formula, space group, case, method, result
Ti2Nb3Ge3, Cmcm, -, r2SCAN, orbital-resolved DOS at E_F for Ti 3d (eV⁻¹ per Ti atom) 1.11; orbital-resolved DOS at E_F for Nb 4d (eV⁻¹ per Nb atom) 0.97; orbital-resolved DOS at E_F for Ge 4s (eV⁻¹ per Ge atom) 0.027; orbital-resolved DOS at E_F for Ge 4p (eV⁻¹ per Ge atom) 0.12
InGa2AlSb4, Amm2, -1% biaxial strain parallel to (100), MACE-MPA-0 (machine-learned potential), volume per atom 31 Å³ per atom
Rh2MoGa, P4/mmm, -, r2SCAN, NN Rh–Ga separation 2.59 Å; NN Rh–Mo separation 2.73 Å
Mn(H2PO4)2·2H2O, P21/c, -, r2SCAN+U+rVV10 and HSE06, position of the strongest infrared absorption band 2994 cm-1; band strength A of the most intense IR absorption 5592 km/mol; total infrared absorption intensity 27522 km/mol; highest polar longitudinal optical phonon frequency 3410 cm-1
Pd3PtIn4, R-3m, -, r2SCAN, average QTAIM charge of Pd -0.58 e; average QTAIM charge of Pt -1.08 e; average QTAIM charge of In 0.70 e
hafnium zirconate (HfZrO4), P-4m2, hydrogen in an interstitial position (H_i), HSE06, transition level (-/+) above E_v 4.07 eV; transition level (-/+) below E_c 1.89 eV
Nb5Ge2Sb, I4/mcm, -, r2SCAN, Nb 4d orbital occupancy per atom 4.4; Nb 4d-band center vs. E_F (occupied states) -2.63 eV; Ge 4s orbital occupancy per atom 1.2; Ge 4s-band center vs. E_F (occupied states) -10.00 eV; Ge 4p orbital occupancy per atom 2.8; Ge 4p-band center vs. E_F (occupied states) -4.10 eV
TiWSi4, F222, -, r2SCAN, volumetric mass density 6.97 g/cm^3; decomposition energy (negative if stable) 36 meV/atom; crystal binding energy relative to isolated atoms 5.61 eV atom⁻¹; DOS at the Fermi level 0.26 per eV per atom